formula; space group; system; theory; remark; result
tetragonal InPt₂Ti₂Sb; No. 122; -; r²SCAN; -; "effective mass of holes in the a–b plane 1.4 m_0; effective hole mass along the crystallographic c axis 1.5 m_0"
rhombohedral Ga₃RuMg₂; No. 166; -; r²SCAN; -; "phonon resistivity ρ_ph perpendicular to c at T = 300 K 29.75 uOhm cm; c-axis ρ_e-ph at 300 K 33.36 uOhm cm; electron-phonon coupling constant λ 0.491; electron mean free path λ (300 K) 5.682 nm"
hexagonal NiNbB; No. 189; Co(Ni) center, 1 of 9 replaced; r2SCAN+rVV10; -; substitution energy 0.01 eV
cubic VScF₆; No. 225; -; r²SCAN; -; largest single-site spin moment (m_max) 1.650 μB
tetragonal NdSF (001)/rhombohedral RbNdSe₂ (10-11) heterojunction; -; -; r2SCAN+rVV10 with HSE06 band edges; 4f levels left out; "valence band step from RbNdSe₂ to NdSF -0.69 eV; conduction band step from RbNdSe₂ to NdSF -1.14 eV"
tetragonal Cu₂UCeAs₂O₂; No. 99; -; r²SCAN; -; volume 16.1 Å3/atom
tetragonal Mn₂YGe₂; No. 139; -; r²SCAN; -; "sum of the elastic compliance constants s11 and s12 at 0 K 6.02 1/TPa; s13(0 K) -1.95 1/TPa; s33(0 K) 7.82 1/TPa"
AuInS; P21/c; Cl on S's site, in the growth that favours it most; r2SCAN with HSE06 band edges; further charges may be stable; "formation energy in the +1 charge state with the Fermi level at the valence band maximum -0.19 eV; formation energy in the 0 charge state with the Fermi level at the valence band maximum 1.18 eV; formation energy in the -1 charge state with the Fermi level at the valence band maximum 2.85 eV"
triclinic Be₄Ac₃NdO₁₀; No. 1; -; r²SCAN; 4f moments left out; magnetic moment per atom 0.00 μ_B/atom
monoclinic Pt₄Y₃Si₂; No. 12; -; r²SCAN; -; "Si-site V_zz 4.42 ×10²¹ V/m²; η_Q(Si) 0.38"
monoclinic Rh₂Sr₆NI₃; No. 12; -; r2SCAN+rVV10; -; "energy above the convex hull 47 meV/atom; cohesive energy per atom 3.70 eV atom⁻¹; calculated density 5.12 g/cm³; ΔH_f (incl. SOC) -0.984 eV atom⁻¹"
orthorhombic Sn₂Ni₈Ge; No. 71; -; r²SCAN; -; "unscreened Drude plasma energy 4.27 eV; smallest principal value of unscreened ħω_p 3.57 eV; lowest plasmon energy 14.86 eV; negative of the ratio of the real to the imaginary part of the permittivity at 633 nm 0.46; solar absorptance of an opaque sample 39 %; visible transmittance T_vis at a film thickness of 10 nm 34 %"